{"formula": "δ-Ni2Al3", "xc": "r2SCAN", "cell volume (5 atoms) [Å³]": 67.50, "volume per atom [Å³]": 13.50}
{"formula": "Lu4CoMnO8", "sg": "No. 10", "xc": "r2SCAN+U", "unit-cell volume [Å³]": 167.6, "number of atoms in the cell": 14}
{"formula": "Ti4SSe7", "sg": "Pm", "xc": "PBE+D3(BJ)", "unit cell volume (12 atoms) [Å³]": 249.7}
{"formula": "Bi2HfTeO7", "sg": "No. 1", "xc": "r2SCAN+D3", "volume of the conventional unit cell (Z = 1) [Å³]": 165.0, "volume per atom [Å³]": 15.00}
{"formula": "NiTaO4", "sg": "No. 109", "xc": "MACE-MPA-0 (machine-learned potential)", "cell volume (24 atoms) [Å³]": 270.5}
{"formula": "Ag2InGaTe4", "sg": "No. 5", "xc": "LDA", "unit cell volume (16 atoms) [Å³]": 487.4}
{"formula": "ZrMoN2", "sg": "No. 123", "xc": "LDA", "conventional cell volume (Z = 1) [Å³]": 42.58, "volume per atom [Å³]": 10.64}
{"formula": "CuAl5", "sg": "No. 47", "xc": "PBEsol", "cell volume V [Å³]": 91.22, "number of atoms in the cell": 6}
{"formula": "LaRh2InBi", "sg": "No. 107", "xc": "PBEsol", "unit cell volume (Z = 2) [Å³]": 224.4}
{"formula": "LaRu2Si2", "sg": "No. 139", "xc": "PBEsol", "conventional cell volume (Z = 2) [Å³]": 173.6}
{"formula": "CdZn2Te3", "sg": "No. 156", "xc": "AM05+U", "unit cell volume [Å³]": 179.6, "number of formula units Z": 1}
{"formula": "HoIr", "sg": "Pm-3m", "xc": "AM05", "unit cell volume [Å³]": 37.84, "number of atoms in the cell": 2}